First-principles data

| Formula | Symmetry | Theory | Remark | Result |
|---|---|---|---|---|
| Ta-doped HfO2 glass (13 cation % Ta) | - | r²SCAN+rVV10 | a learned potential made the glass | mean Born effective charge of hafnium 5.03 e; mean Born effective charge of oxygen -2.47 e; mean Born effective charge of tantalum 5.64 e |
| Ba2NdBiO6 | C2/m, #12 | r2SCAN | without LO-TO splitting | highest optical phonon frequency at Γ 669 cm⁻¹ |